MS-PBEl run on Ge2Se [Cmcm], under 2 GPa pressure finished: density of states N(E) averaged over approximately EF ± 0.2 eV = 0.036 states/eV per atom
HSE run on GaB3As3Sb [Cm] finished: atomic volume = 17 Å³ per atom